Calculated properties

NaFePtO<sub>4</sub> (P2/m, #10) (temperature: 300) was studied in r²SCAN+U (remark: without scattering by spins), where its phonon thermal conductivity κ<sub>ph</sub> in the direction where it is highest, from the Boltzmann equation with r2SCAN+U at 300 K equals 23.12 W/m·K, its directionally averaged isotopically pure lattice thermal conductivity κ<sub>lat</sub> at 300 K from the Boltzmann transport equation with r²SCAN+U equals 12.22 W/m·K, its a-axis lattice thermal conductivity κ<sub>lat</sub> at 300 K (r2SCAN+U, phonon BTE) equals 11.02 W/m·K, its lattice thermal conductivity along the b axis at 300 K (BTE, r2SCAN+U) equals 23.12 W/m·K and its phonon thermal conductivity in the c direction at 300 K from the BTE with r2SCAN+U force constants equals 2.97 W/m·K.
Ti<sub>5</sub>V<sub>2</sub>O<sub>13</sub> (P-1, #2) (temperature: 300) was studied in r²SCAN+U (remark: without scattering by spins), where its phonon thermal conductivity κ<sub>ph</sub> in the direction where it is highest, from the Boltzmann equation with r2SCAN+U at 300 K equals 4.78 W/m·K, its directionally averaged isotopically pure lattice thermal conductivity κ<sub>lat</sub> at 300 K from the Boltzmann transport equation with r²SCAN+U equals 4.05 W/m·K, its a-axis lattice thermal conductivity κ<sub>lat</sub> at 300 K (r2SCAN+U, phonon BTE) equals 4.46 W/m·K, its lattice thermal conductivity along the b axis at 300 K (BTE, r2SCAN+U) equals 3.76 W/m·K and its phonon thermal conductivity in the c direction at 300 K from the BTE with r2SCAN+U force constants equals 3.68 W/m·K.
AlCrMoO<sub>6</sub> (P4<sub>2</sub>nm, #102) (temperature: 300) was studied in r²SCAN+U (remark: without scattering by spins), where its phonon thermal conductivity κ<sub>ph</sub> in the direction where it is highest, from the Boltzmann equation with r2SCAN+U at 300 K equals 16.81 W/m·K, its directionally averaged isotopically pure lattice thermal conductivity κ<sub>lat</sub> at 300 K from the Boltzmann transport equation with r²SCAN+U equals 17.10 W/m·K, its a-axis lattice thermal conductivity κ<sub>lat</sub> at 300 K (r2SCAN+U, phonon BTE) equals 16.60 W/m·K, its lattice thermal conductivity along the b axis at 300 K (BTE, r2SCAN+U) equals 16.60 W/m·K and its phonon thermal conductivity in the c direction at 300 K from the BTE with r2SCAN+U force constants equals 16.81 W/m·K.